First-principles data

Formula  Symmetry  System  Theory  Remark  Result
orthorhombic LuNiO3  Imma  -  DFT-HSE06  -  calculated bandgap Eg for a single spin orientation 3.80 eV
(0001) trigonal BeMn6Nb4Ni surface  P-3m1  without spin polarization  DFT-PBEsol  -  vacuum work function 3.75 eV
tetragonal AgAlTe4Zn2  I-42m  Si incorporated on the Al sublattice (SiAl), growth conditions most conducive to defect formation  r2SCAN+rVV10 with HSE06 band edges  further charges may be stable  ΔEf(q = +1) with the Fermi energy at the VBM -0.28 eV; ΔEf(q = 0) with the Fermi energy at the VBM 1.25 eV; ΔEf(q = -1) with the Fermi energy at the VBM 2.75 eV; ΔEf(q = -2) with the Fermi energy at the VBM 5.30 eV; ΔEf(q = -3) with the Fermi energy at the VBM 7.86 eV
tetragonal GeS2  P42/nmc  -  r2SCAN + spin-orbit coupling  -  thermopower of the undoped material at 900 K assuming DOS-proportional scattering -804 μV/K
monoclinic AgBiCl5K  C2/c  -  r2SCAN+rVV10  -  6p orbital population per Bi atom (occupied states) 1.8; 3p orbital population per Cl atom (occupied states) 5.5; occupied Cl 3p band centre relative to the VBM -2.30 eV
Cu6HfZr2As6  P-31m  -  DFT-HSE06  doubtful: it includes the strain energy of another functional's geometry  enthalpy of formation -0.61 eV per atom
trigonal F2NiO6S2  P-3  -  GW (G0W0 from r2SCAN)  -  calculated E_gap 7.13 eV
CaRhSi2  Pnma  -  DFT-r2SCAN  -  density of states at the Fermi level 0.45 per eV per atom
orthorhombic OSeSnSr  Pnma  -  r2SCAN+rVV10  -  bulk modulus 31 GPa
Sr3MgIn2  P4/mmm  -  DFT-r2SCAN  -  cell volume per atom 34.5 Å^3/atom
Ba3(BO3)2  R-3c  (10-11) surface, ending in O over BaBO, from the bulk band edges  DFT-HSE06  -  surface ionization potential (IP) 4.84 eV
ScPd on diamond(001)  -  -  r2SCAN with HSE06 band edges  this method failed its lab check  n-type barrier height 4.33 eV; p-type barrier height 0.97 eV
rock-salt NdS (100)/bcc V (100) junction  -  -  r2SCAN+rVV10  -  separation work 1.95 J m-2; d_min (film–substrate) 2.49 Å; interfacial contact potential -1.43 eV
tetragonal BiLi3O8Sn2  P43212  -  DFT-r2SCAN  -  calculated E_gap 2.32 eV
tetragonal AlNi5P  P4/mmm  -  DFT-r2SCAN  -  450 nm reflectance 56 %; 550 nm reflectance 60 %; 633 nm reflectance 64 %; 650 nm reflectance 66 %
monoclinic LiO7P2V  P21  -  r2SCAN+U and HSE06  signs depend on the cell's orientation  piezo coefficient d14 0.7 pC/N; piezo coefficient d16 1.4 pC/N; piezo coefficient d21 1.1 pC/N; piezo coefficient d22 0.9 pC/N; piezo coefficient d23 2.1 pC/N; piezo coefficient d25 2.8 pC/N